Calculated properties

Calculations on Na₅InF₈ (C2/m) with PBEsol (remark: doubtful: it relaxed to a cell whose proportions differ from the given one's by over 8%) yield a me* of 0.64 m₀.

With r2SCAN+U, we obtain for Mg₆NiO₈ (Fm-3m) a me* of 1.10 m₀.

With PBEsol, we obtain for SrAg2Te2 (I4/mmm) a me* of 0.20 m₀.

With r2SCAN+U, we obtain for CaMn₃(P₂O₇)₂ (P2₁/c) a me* of 0.52 m₀.

Calculations on Cs4YNp3S8 (R-3m) with r2SCAN+rVV10 yield a me* of 0.45 m₀.

Calculations on SrAl2Te4 (Cccm) with r2SCAN+rVV10 yield a me* of 0.32 m₀.

Calculations on KCeMo2O8 (P-3m1) with r2SCAN+U yield a me* of 2.90 m₀.

Calculations on NaAlVCl6 (P-31c) with r2SCAN+U yield a me* of 21.00 m₀.

Calculations on KMo₂S₄ (P2) with r2SCAN yield a me* of 1.30 m₀.

Calculations on TlAuPuSe₃ (Cmcm) with r2SCAN+rVV10 yield a me* of 8.00 m₀.

Calculations on RbAlSbH (R3m) with HSE06 (remark: doubtful) yield a me* of 0.38 m₀.

Calculations on Rb₃Y₃NpO₈ (R-3m) with r2SCAN yield a me* of 14.00 m₀.

Calculations on CsTlRuO₄ (I-4) with r2SCAN+rVV10 yield a me* of 9.90 m₀.

Calculations on BaAgBr₃ (C2/m) with r2SCAN+rVV10 yield a me* of 0.37 m₀.

Calculations on cubic perovskite strontium metasilicate with TASK yield a me* of 0.36 m₀.

With GAM, we obtain for chalcopyrite-type zinc germanium phosphide (-1.5% biaxial strain in the (110) plane, other dimensions held) (remark: doubtful) a me* of 0.43 m₀.

With r2SCAN+D3(BJ), we obtain for Zr₂TiS₄Se₂ (P3m1) (remark: doubtful: the gap is so narrow that the bands may be inverted) a me* of 0.51 m₀.

With r2SCAN, we obtain for Ag₂CuF₄ (Cmce) (+1% biaxial strain in the (001) plane) a me* of 0.52 m₀.

Calculations on Nb₃VO₁₀ (Pm) with TASK (remark: doubtful) yield a me* of 2.47 m₀.

With r2SCAN, we obtain for ordered Ba₃Mo₀.₅W₀.₅O₆ (R-3) a me* of 1.62 m₀.

Calculations on Sb₂OSSe (C2/m) with r2SCAN yield a me* of 0.29 m₀.

Calculations on Ba₂TiS₄ (Pnma) with r2SCAN+rVV10 yield a me* of 1.30 m₀.

With vdW-DF3-opt2, we obtain for ordered Cu₂HgSi₀.₅Ge₀.₅S₄ (Pm) (remark: doubtful: the gap is so narrow that the bands may be inverted) a me* of 0.07 m₀.

Calculations on K₂NbBr₄F₂ (C2/m) with r2SCAN+rVV10 yield a me* of 12.00 m₀.

Calculations on MnHCl₃ (P-1) with r2SCAN+U+rVV10 yield a me* of 2.50 m₀.

Calculations on C₈H₂₂N₂O₂₀ (P-1) (at 1.5 GPa) with rev-vdW-DF2 (remark: doubtful: the cell's symmetry or starting geometry may have kept it from a lower structure) yield a me* of 8.19 m₀.

With r2SCAN+U, we obtain for Li4MnWO6 (C2) a me* of 2.20 m₀.

With r2SCAN, we obtain for Cd₂ClF₃ (Cmcm) a me* of 0.40 m₀.

With r2SCAN+U, we obtain for Sr₂MnPdO₆ (R-3) a me* of 0.90 m₀.

Calculations on Tl₃Mg₂SbS₆ (C2/m) with r2SCAN yield a me* of 0.54 m₀.

Calculations on Na₂PbUTe₄ (P2/m) with r2SCAN+rVV10 yield a me* of 7.30 m₀.

Calculations on C₆H₁₂FeN₈O₈ (P-1) with r2SCAN+rVV10 yield a me* of 1.90 m₀.